{"compound": "tetragonal LiCoGa5", "space_group": "P4/mmm", "method": "r²SCAN", "energy above hull [meV/atom]": 36, "cohesive energy [eV/atom]": 3.13, "states at Fermi level [per eV per atom]": 0.34, "unenhanced Sommerfeld coefficient [mJ/(mol K²)]": 5.60, "density [g/cm³]": 6.51}
{"compound": "In4SbAs3", "space_group": "P-43m", "method": "r2SCAN+rVV10, harmonic, at constant volume", "harmonic heat capacity at 298 K by r2SCAN [J/(mol K)]": 190.4}
{"compound": "hexagonal CaAu3", "space_group": "P63/mmc", "method": "r²SCAN", "energy above hull [meV/atom]": 46, "cohesive energy [eV/atom]": 3.66, "states at Fermi level [per eV per atom]": 0.34, "unenhanced Sommerfeld coefficient [mJ/(mol K²)]": 3.20, "density [g/cm³]": 13.25, "formation energy with spin-orbit coupling [eV/atom]": -0.561}
{"compound": "IrRuZnGa", "space_group": "F-43m", "method": "PBEsol+DMFT", "electronic heat capacity coefficient γ [mJ/(mol K²)]": 11.160}
{"compound": "InAlN2", "space_group": "P3m1", "method": "PBEsol", "lowest optical phonon at the zone centre (negative if imaginary) [cm⁻¹]": 142.9, "mean linear thermal expansion coefficient at 300 K [10⁻⁶/K]": 3.636, "thermal expansion coefficient across the c axis at 300 K [10⁻⁶/K]": 4.296, "thermal expansion coefficient along the c axis at 300 K [10⁻⁶/K]": 2.315, "mean Grüneisen parameter at 300 K": 0.768, "heat capacity at constant pressure at 300 K [J/(mol K)]": 71.36}
{"compound": "orthorhombic MnFeB3", "space_group": "Cmcm", "method": "r²SCAN", "energy above hull [meV/atom]": 31, "cohesive energy [eV/atom]": 5.58, "states at Fermi level [per eV per atom]": 0.25, "unenhanced Sommerfeld coefficient [mJ/(mol K²)]": 2.95, "density [g/cm³]": 6.04}
{"compound": "trigonal Ti3VS3Se5", "space_group": "P3m1", "system": "+1.5% uniaxial strain along [1-100]", "method": "PBEsol+DMFT", "electronic heat capacity coefficient γ [mJ/(mol K²)]": 17.40}
{"compound": "orthorhombic Cu6Mn13Ga5Te24", "space_group": "C222", "method": "a learned potential, quasi-harmonic to first order, at constant pressure, without any electrons' part, on a structure that the potential relaxed and DFT didn't", "heat capacity at constant pressure at 300 K by a learned potential [J/(mol K)]": 1157}